Compound  Space group  Theory  Lowest optical phonon at the zone centre (negative if imaginary) [cm⁻¹]
Sn₃Se₂Te  No. 15  PET-MAD-S 1.6 (machine-learned potential)  -52.32